Simulation summary

* CoSi(110)/Os(0001) interface: r²SCAN+rVV10 work of separation 4.25 J/m², work of adhesion (at most twice the metal's surface energy) 4.25 J/m², contact angle 80 degrees, spacing 1.73 Å
* ZrNi3(0001) [P6_3/mmc]/Al(111) [Fm-3m] junction, fit 2: r²SCAN+rVV10 work of separation 3.49 J/m², shortest distance across 2.34 Å, contact potential 0.547 eV
* Pm-3m RuAl(111) on Pnnm FeP2(010): r²SCAN+rVV10 (remark: this method failed a lab check: work of separation) work of separation 4.23 J/m²
* Zn3P2(001) [P4_2/nmc]/Cu2ZnSnS4(001) [I-4] junction: r²SCAN+rVV10 work of separation 1.27 J/m², shortest distance across 2.32 Å, interface dipole -1.65 eV
* ZnS(100) [F-43m]/SrWO4(001) [I4_1/a] junction: r²SCAN+rVV10 work of separation 0.831 J/m², shortest distance across 2.16 Å, interface dipole 0.975 eV
* P21/c ZrO2(110) on P-1 CaGe2O5(10-1): r²SCAN+rVV10 work of separation 1.71 J/m², shortest distance across 1.76 Å, interface dipole -2.51 eV
* Hf(0001) [P6_3/mmc]/InGaN2(010) [Pmc2_1] [wurtzite (10-10)] junction: r²SCAN+rVV10 (remark: this method failed a lab check: work of separation) work of separation 3.93 J/m²
* Ti-ended Ti2SC(0001)/Ru(0001) interface: r²SCAN+rVV10 work of separation 5.29 J/m², work of adhesion (at most twice the metal's surface energy) 5.29 J/m², contact angle 51 degrees, spacing 2.28 Å
* P4/mbm V3B2(100) on P63/mmc Ti(10-10): r²SCAN+rVV10 work of separation 5.33 J/m², shortest distance across 2.23 Å, contact potential 0.22 eV
* PtTe2(0001) [P-3m1]/Y2SiO5(10-1) [C2/c] junction: r²SCAN+rVV10 (remark: this method failed a lab check: work of separation) work of separation 0.36 J/m²
* ε-TaN-type TaN(10−11)/Sn(100) interface: r²SCAN+rVV10 work of separation 1.78 J/m², work of adhesion (at most twice the metal's surface energy) 1.19 J/m², contact angle 0 degrees, spacing 1.94 Å
* Fm-3m Ni(111) on R-3c InF3(0001): r²SCAN+rVV10 (remark: this method failed a lab check: work of separation) work of separation 0.924 J/m²
* Hf3Si2(100) [P4/mbm]/Ag2O3(010) [Fdd2] junction: r²SCAN+rVV10 (remark: this method failed a lab check: work of separation) work of separation 9.25 J/m²
* TaC(110)/Os(0001) interface: r²SCAN+rVV10 work of separation 5.29 J/m², work of adhesion (at most twice the metal's surface energy) 5.29 J/m², contact angle 63.2 degrees, spacing 2.09 Å
* SmRh(100) [Pm-3m]/ScSe(100) [Fm-3m] junction: r²SCAN+rVV10 work of separation 2.42 J/m², shortest distance across 2.41 Å, contact potential 1.12 eV
* LaPt2(100) [Fd-3m]/Cu3TaSe4(100) [P-43m] junction: r²SCAN+rVV10 (remark: this method failed a lab check: work of separation) work of separation 1.34 J/m²